orthorhombic ordered ScPt$_{2}$Sn$_{0.5}$Si$_{0.5}$ in Amm2
functional: r²SCAN
ΔE$_{hull}$: 90 meV/atom
E$_{coh}$: 5.87 eV per atom
total density of states (TDOS) at E$_{F}$: 0.26 per eV per atom
band value of the electronic specific heat coefficient: 2.40 mJ/(mol K²)
density: 12.22 g/cm³
ΔE$_{f}$ with SOC: -1.005 eV per atom

rhombohedral CaNi$_{2}$Sb in R$\bar{3}$m
functional: r²SCAN
ΔE$_{hull}$: 137 meV/atom
E$_{coh}$: 3.91 eV per atom
total density of states (TDOS) at E$_{F}$: 0.56 per eV per atom
band value of the electronic specific heat coefficient: 5.32 mJ/(mol K²)
density: 5.96 g/cm³
ΔE$_{f}$ with SOC: -0.420 eV per atom